First-principles data

* pseudowollastonite-type BaGeO3 (space group C2/c), electrons: HSE06 + spin-orbit coupling Seebeck coefficient at 300 K and a carrier concentration of 1e+18 cm⁻³ -391 μV K⁻¹, Seebeck coefficient at 300 K and a carrier concentration of 1e+19 cm⁻³ -201 μV K⁻¹, Seebeck coefficient at 300 K and a carrier concentration of 1e+20 cm⁻³ -63 μV K⁻¹
* monoclinic Cu2TiS3 (space group C2/m), holes: r2SCAN + spin-orbit coupling (remark: The undoped crystal's own electrons and holes change the coefficient by 10 μV/K or more up to 10¹⁹ per cm³ at 600 K and up to 10²⁰ at 900 K, and the second set's often at heavier doping and lower temperature too. Those values hang on the gap, and on giving electrons and holes the same relaxation time. r2SCAN usually makes a gap too narrow) Seebeck coefficient at 300 K and a carrier concentration of 1e+18 cm⁻³ 588 μV K⁻¹, Seebeck coefficient at 300 K and a carrier concentration of 1e+19 cm⁻³ 393 μV K⁻¹, Seebeck coefficient at 300 K and a carrier concentration of 1e+20 cm⁻³ 210 μV K⁻¹, Seebeck coefficient at 300 K and a carrier concentration of 1e+21 cm⁻³ 81 μV K⁻¹
* triclinic SrLaTa2O3N3 (space group P1), n-type carriers: r2SCAN + spin-orbit coupling Seebeck coefficient at 300 K and a carrier concentration of 1e+18 cm⁻³ -491 μV K⁻¹, Seebeck coefficient at 300 K and a carrier concentration of 1e+19 cm⁻³ -296 μV K⁻¹, Seebeck coefficient at 300 K and a carrier concentration of 1e+20 cm⁻³ -127 μV K⁻¹, Seebeck coefficient at 300 K and a carrier concentration of 1e+21 cm⁻³ -33 μV K⁻¹
* RbLiSO4 (space group P21/c), electrons: HSE06 + spin-orbit coupling Seebeck coefficient at 300 K and a carrier concentration of 1e+18 cm⁻³ -421 μV K⁻¹, Seebeck coefficient at 300 K and a carrier concentration of 1e+19 cm⁻³ -229 μV K⁻¹, Seebeck coefficient at 300 K and a carrier concentration of 1e+20 cm⁻³ -76 μV K⁻¹
* triclinic LiSrAl3N4 (space group P-1), holes: HSE06 + spin-orbit coupling Seebeck coefficient at 300 K and a carrier concentration of 1e+18 cm⁻³ 569 μV K⁻¹, Seebeck coefficient at 300 K and a carrier concentration of 1e+19 cm⁻³ 372 μV K⁻¹, Seebeck coefficient at 300 K and a carrier concentration of 1e+20 cm⁻³ 184 μV K⁻¹, Seebeck coefficient at 300 K and a carrier concentration of 1e+21 cm⁻³ 40 μV K⁻¹
* Ca6ZrO8 (space group Fm-3m), holes: HSE06 + spin-orbit coupling Seebeck coefficient at 300 K and a carrier concentration of 1e+18 cm⁻³ 768 μV K⁻¹, Seebeck coefficient at 300 K and a carrier concentration of 1e+19 cm⁻³ 570 μV K⁻¹, Seebeck coefficient at 300 K and a carrier concentration of 1e+20 cm⁻³ 374 μV K⁻¹, Seebeck coefficient at 300 K and a carrier concentration of 1e+21 cm⁻³ 192 μV K⁻¹
* kesterite Cu2BeSnSe4, n-type carriers: r2SCAN + spin-orbit coupling (remark: The undoped crystal's own electrons and holes change the coefficient by 10 μV/K or more up to 10¹⁸ per cm³ at 600 K and up to 10¹⁹ at 900 K, and the second set's often at heavier doping and lower temperature too. Those values hang on the gap, and on giving electrons and holes the same relaxation time. r2SCAN usually makes a gap too narrow. HSE06 gives these bands a gap of 1.12 eV) Seebeck coefficient at 300 K and a carrier concentration of 1e+18 cm⁻³ -251 μV K⁻¹, Seebeck coefficient at 300 K and a carrier concentration of 1e+19 cm⁻³ -145 μV K⁻¹, Seebeck coefficient at 300 K and a carrier concentration of 1e+20 cm⁻³ -72 μV K⁻¹, Seebeck coefficient at 300 K and a carrier concentration of 1e+21 cm⁻³ -22 μV K⁻¹
* tetragonal BaGaAlS4 (space group P4/nbm), n-type carriers: HSE06 + spin-orbit coupling Seebeck coefficient at 300 K and a carrier concentration of 1e+18 cm⁻³ -376 μV K⁻¹, Seebeck coefficient at 300 K and a carrier concentration of 1e+19 cm⁻³ -188 μV K⁻¹, Seebeck coefficient at 300 K and a carrier concentration of 1e+20 cm⁻³ -56 μV K⁻¹
* SbSiSe3 (space group R-3), holes: r2SCAN + spin-orbit coupling (remark: The undoped crystal's own electrons and holes change the coefficient by 10 μV/K or more up to 10¹⁹ per cm³ at 900 K, and the second set's often at heavier doping and lower temperature too. Those values hang on the gap, and on giving electrons and holes the same relaxation time. r2SCAN usually makes a gap too narrow. HSE06 gives these bands a gap of 0.89 eV) Seebeck coefficient at 300 K and a carrier concentration of 1e+18 cm⁻³ 469 μV K⁻¹, Seebeck coefficient at 300 K and a carrier concentration of 1e+19 cm⁻³ 274 μV K⁻¹, Seebeck coefficient at 300 K and a carrier concentration of 1e+20 cm⁻³ 108 μV K⁻¹, Seebeck coefficient at 300 K and a carrier concentration of 1e+21 cm⁻³ 33 μV K⁻¹
* monoclinic BiTeO4 (space group Cc), n-type carriers: r2SCAN + spin-orbit coupling Seebeck coefficient at 300 K and a carrier concentration of 1e+18 cm⁻³ -527 μV K⁻¹, Seebeck coefficient at 300 K and a carrier concentration of 1e+19 cm⁻³ -332 μV K⁻¹, Seebeck coefficient at 300 K and a carrier concentration of 1e+20 cm⁻³ -171 μV K⁻¹, Seebeck coefficient at 300 K and a carrier concentration of 1e+21 cm⁻³ -76 μV K⁻¹
* rhombohedral La4Ti3O12 (space group R-3), n-type carriers: HSE06 + spin-orbit coupling Seebeck coefficient at 300 K and a carrier concentration of 1e+18 cm⁻³ -712 μV K⁻¹, Seebeck coefficient at 300 K and a carrier concentration of 1e+19 cm⁻³ -515 μV K⁻¹, Seebeck coefficient at 300 K and a carrier concentration of 1e+20 cm⁻³ -327 μV K⁻¹, Seebeck coefficient at 300 K and a carrier concentration of 1e+21 cm⁻³ -175 μV K⁻¹
* monoclinic La2AuP2O (space group C2/m), holes: r2SCAN + spin-orbit coupling (remark: The undoped crystal's own electrons and holes change the coefficient by 10 μV/K or more up to 10¹⁹ per cm³ at 300 K, up to 10²⁰ at 600 K and up to 10²⁰ at 900 K, and the second set's often at heavier doping and lower temperature too. Those values, of which some even have their sign reversed, hang on the gap, and on giving electrons and holes the same relaxation time. r2SCAN usually makes a gap too narrow. HSE06 gives these bands a gap of 0.18 eV) Seebeck coefficient at 300 K and a carrier concentration of 1e+18 cm⁻³ -48 μV K⁻¹, Seebeck coefficient at 300 K and a carrier concentration of 1e+19 cm⁻³ 9 μV K⁻¹, Seebeck coefficient at 300 K and a carrier concentration of 1e+20 cm⁻³ 97 μV K⁻¹, Seebeck coefficient at 300 K and a carrier concentration of 1e+21 cm⁻³ 10 μV K⁻¹
* monoclinic CaH2P2O7 (space group C2/c), holes: r2SCAN + spin-orbit coupling (remark: The holes are so heavy that they may hop rather than move in bands, which the calculation assumes) Seebeck coefficient at 300 K and a carrier concentration of 1e+18 cm⁻³ 763 μV K⁻¹, Seebeck coefficient at 300 K and a carrier concentration of 1e+19 cm⁻³ 565 μV K⁻¹, Seebeck coefficient at 300 K and a carrier concentration of 1e+20 cm⁻³ 367 μV K⁻¹, Seebeck coefficient at 300 K and a carrier concentration of 1e+21 cm⁻³ 172 μV K⁻¹
* SrBiO2I (space group Cmcm), electrons: r2SCAN + spin-orbit coupling Seebeck coefficient at 300 K and a carrier concentration of 1e+18 cm⁻³ -587 μV K⁻¹, Seebeck coefficient at 300 K and a carrier concentration of 1e+19 cm⁻³ -389 μV K⁻¹, Seebeck coefficient at 300 K and a carrier concentration of 1e+20 cm⁻³ -192 μV K⁻¹, Seebeck coefficient at 300 K and a carrier concentration of 1e+21 cm⁻³ -37 μV K⁻¹
* sillimanite (Al2SiO5), n-type carriers: r2SCAN + spin-orbit coupling Seebeck coefficient at 300 K and a carrier concentration of 1e+18 cm⁻³ -385 μV K⁻¹, Seebeck coefficient at 300 K and a carrier concentration of 1e+19 cm⁻³ -196 μV K⁻¹, Seebeck coefficient at 300 K and a carrier concentration of 1e+20 cm⁻³ -60 μV K⁻¹
* trigonal Sc2AlF9 (space group P-3m1), n-type carriers: r2SCAN + spin-orbit coupling (remark: The electrons are so heavy that they may hop rather than move in bands, which the calculation assumes) Seebeck coefficient at 300 K and a carrier concentration of 1e+18 cm⁻³ -828 μV K⁻¹, Seebeck coefficient at 300 K and a carrier concentration of 1e+19 cm⁻³ -630 μV K⁻¹, Seebeck coefficient at 300 K and a carrier concentration of 1e+20 cm⁻³ -432 μV K⁻¹, Seebeck coefficient at 300 K and a carrier concentration of 1e+21 cm⁻³ -235 μV K⁻¹
* monoclinic LiAuF4 (space group C2/c), n-type carriers: HSE06 + spin-orbit coupling Seebeck coefficient at 300 K and a carrier concentration of 1e+18 cm⁻³ -749 μV K⁻¹, Seebeck coefficient at 300 K and a carrier concentration of 1e+19 cm⁻³ -551 μV K⁻¹, Seebeck coefficient at 300 K and a carrier concentration of 1e+20 cm⁻³ -359 μV K⁻¹, Seebeck coefficient at 300 K and a carrier concentration of 1e+21 cm⁻³ -191 μV K⁻¹
* monoclinic Y2O2(O2) (space group C2/m), holes: r2SCAN + spin-orbit coupling Seebeck coefficient at 300 K and a carrier concentration of 1e+18 cm⁻³ 710 μV K⁻¹, Seebeck coefficient at 300 K and a carrier concentration of 1e+19 cm⁻³ 512 μV K⁻¹, Seebeck coefficient at 300 K and a carrier concentration of 1e+20 cm⁻³ 318 μV K⁻¹, Seebeck coefficient at 300 K and a carrier concentration of 1e+21 cm⁻³ 146 μV K⁻¹
* tetragonal Ca2MgBiN (space group P4/mmm), n-type carriers: HSE06 + spin-orbit coupling Seebeck coefficient at 300 K and a carrier concentration of 1e+18 cm⁻³ 22 μV K⁻¹, Seebeck coefficient at 300 K and a carrier concentration of 1e+19 cm⁻³ 6 μV K⁻¹, Seebeck coefficient at 300 K and a carrier concentration of 1e+20 cm⁻³ -28 μV K⁻¹
* triclinic BaAu2GeSeS3 (space group P1), n-type carriers: r2SCAN + spin-orbit coupling (remark: The undoped crystal's own electrons and holes change the coefficient by 10 μV/K or more up to 10¹⁸ per cm³ at 900 K, and the second set's often at heavier doping and lower temperature too. Those values hang on the gap, and on giving electrons and holes the same relaxation time. r2SCAN usually makes a gap too narrow. HSE06 gives these bands a gap of 1.44 eV) Seebeck coefficient at 300 K and a carrier concentration of 1e+18 cm⁻³ -377 μV K⁻¹, Seebeck coefficient at 300 K and a carrier concentration of 1e+19 cm⁻³ -197 μV K⁻¹, Seebeck coefficient at 300 K and a carrier concentration of 1e+20 cm⁻³ -84 μV K⁻¹, Seebeck coefficient at 300 K and a carrier concentration of 1e+21 cm⁻³ -33 μV K⁻¹
* HgCdTe2 (space group Pmn21), holes: HSE06 + spin-orbit coupling Seebeck coefficient at 300 K and a carrier concentration of 1e+18 cm⁻³ 401 μV K⁻¹, Seebeck coefficient at 300 K and a carrier concentration of 1e+19 cm⁻³ 227 μV K⁻¹, Seebeck coefficient at 300 K and a carrier concentration of 1e+20 cm⁻³ 99 μV K⁻¹, Seebeck coefficient at 300 K and a carrier concentration of 1e+21 cm⁻³ 25 μV K⁻¹
* hexagonal RbSnIO6 (space group P6_322), n-type carriers: r2SCAN + spin-orbit coupling Seebeck coefficient at 300 K and a carrier concentration of 1e+18 cm⁻³ -430 μV K⁻¹, Seebeck coefficient at 300 K and a carrier concentration of 1e+19 cm⁻³ -238 μV K⁻¹, Seebeck coefficient at 300 K and a carrier concentration of 1e+20 cm⁻³ -85 μV K⁻¹, Seebeck coefficient at 300 K and a carrier concentration of 1e+21 cm⁻³ -23 μV K⁻¹
* orthorhombic MgHg2S3 (space group Imm2), n-type carriers: HSE06 + spin-orbit coupling Seebeck coefficient at 300 K and a carrier concentration of 1e+18 cm⁻³ -260 μV K⁻¹, Seebeck coefficient at 300 K and a carrier concentration of 1e+19 cm⁻³ -99 μV K⁻¹, Seebeck coefficient at 300 K and a carrier concentration of 1e+20 cm⁻³ -27 μV K⁻¹
* orthorhombic KSc2F7 (space group Cmmm), holes: r2SCAN + spin-orbit coupling (remark: The holes are so heavy that they may hop rather than move in bands, which the calculation assumes) Seebeck coefficient at 300 K and a carrier concentration of 1e+18 cm⁻³ 837 μV K⁻¹, Seebeck coefficient at 300 K and a carrier concentration of 1e+19 cm⁻³ 639 μV K⁻¹, Seebeck coefficient at 300 K and a carrier concentration of 1e+20 cm⁻³ 441 μV K⁻¹, Seebeck coefficient at 300 K and a carrier concentration of 1e+21 cm⁻³ 248 μV K⁻¹
* orthorhombic LaMg2NbN4 (space group Pmn2_1), n-type carriers: r2SCAN + spin-orbit coupling Seebeck coefficient at 300 K and a carrier concentration of 1e+18 cm⁻³ -454 μV K⁻¹, Seebeck coefficient at 300 K and a carrier concentration of 1e+19 cm⁻³ -259 μV K⁻¹, Seebeck coefficient at 300 K and a carrier concentration of 1e+20 cm⁻³ -94 μV K⁻¹, Seebeck coefficient at 300 K and a carrier concentration of 1e+21 cm⁻³ -50 μV K⁻¹
* monoclinic CaCuScTe3 (space group P2_1/m), holes: HSE06 + spin-orbit coupling Seebeck coefficient at 300 K and a carrier concentration of 1e+18 cm⁻³ 416 μV K⁻¹, Seebeck coefficient at 300 K and a carrier concentration of 1e+19 cm⁻³ 228 μV K⁻¹, Seebeck coefficient at 300 K and a carrier concentration of 1e+20 cm⁻³ 99 μV K⁻¹
* triclinic Sr2CrN3 (space group P-1), holes: HSE06 + spin-orbit coupling Seebeck coefficient at 300 K and a carrier concentration of 1e+18 cm⁻³ 718 μV K⁻¹, Seebeck coefficient at 300 K and a carrier concentration of 1e+19 cm⁻³ 519 μV K⁻¹, Seebeck coefficient at 300 K and a carrier concentration of 1e+20 cm⁻³ 322 μV K⁻¹, Seebeck coefficient at 300 K and a carrier concentration of 1e+21 cm⁻³ 129 μV K⁻¹
* monoclinic YSnF7 (space group P2_1/c), holes: HSE06 + spin-orbit coupling (remark: The holes are so heavy that they may hop rather than move in bands, which the calculation assumes) Seebeck coefficient at 300 K and a carrier concentration of 1e+18 cm⁻³ 766 μV K⁻¹, Seebeck coefficient at 300 K and a carrier concentration of 1e+19 cm⁻³ 567 μV K⁻¹, Seebeck coefficient at 300 K and a carrier concentration of 1e+20 cm⁻³ 368 μV K⁻¹, Seebeck coefficient at 300 K and a carrier concentration of 1e+21 cm⁻³ 166 μV K⁻¹
* rhombohedral Th3N4 (space group R-3m), n-type carriers: HSE06 + spin-orbit coupling Seebeck coefficient at 300 K and a carrier concentration of 1e+18 cm⁻³ -618 μV K⁻¹, Seebeck coefficient at 300 K and a carrier concentration of 1e+19 cm⁻³ -420 μV K⁻¹, Seebeck coefficient at 300 K and a carrier concentration of 1e+20 cm⁻³ -227 μV K⁻¹, Seebeck coefficient at 300 K and a carrier concentration of 1e+21 cm⁻³ -72 μV K⁻¹
* Bi7Ta3O18 (space group C2/m), electrons: r2SCAN + spin-orbit coupling Seebeck coefficient at 300 K and a carrier concentration of 1e+18 cm⁻³ -606 μV K⁻¹, Seebeck coefficient at 300 K and a carrier concentration of 1e+19 cm⁻³ -408 μV K⁻¹, Seebeck coefficient at 300 K and a carrier concentration of 1e+20 cm⁻³ -216 μV K⁻¹, Seebeck coefficient at 300 K and a carrier concentration of 1e+21 cm⁻³ -42 μV K⁻¹
* rhombohedral GaAlO2 (space group R-3m), holes: r2SCAN + spin-orbit coupling (remark: The undoped crystal's own electrons and holes change the coefficient by 10 μV/K or more up to 10¹⁹ per cm³ at 300 K, up to 10²⁰ at 600 K and up to 10²⁰ at 900 K, and the second set's often at heavier doping and lower temperature too. Those values hang on the overlap, and on giving electrons and holes the same relaxation time. r2SCAN can close a real gap. HSE06 gives these bands a gap of 0.08 eV) Seebeck coefficient at 300 K and a carrier concentration of 1e+18 cm⁻³ 73 μV K⁻¹, Seebeck coefficient at 300 K and a carrier concentration of 1e+19 cm⁻³ 77 μV K⁻¹, Seebeck coefficient at 300 K and a carrier concentration of 1e+20 cm⁻³ 34 μV K⁻¹
* orthorhombic BaTeSe (space group Imm2), holes: HSE06 + spin-orbit coupling Seebeck coefficient at 300 K and a carrier concentration of 1e+20 cm⁻³ -4 μV K⁻¹